Calculated properties

| Crystal | Method | Remark | Lowest photon energy with direct absorption coefficient α_dir ≥ 1 μm⁻¹ [eV] | Theoretical excess of the optical onset over the energy gap [eV] | Lowest photon energy with direct absorption coefficient α_dir ≥ 10 μm⁻¹ [eV] | Direct optical absorption coefficient α at λ = 589 nm [per μm] | Maximum theoretical PV efficiency for a 0.5-micrometer-thick absorber (direct absorption only) [%] |
|---|---|---|---|---|---|---|---|
| monoclinic Nd4Al2O9 | r2SCAN shifted to the HSE06 gap | 4f levels left out | 5.78 | 0.20 | 6.47 | 0.00 | 0.0 |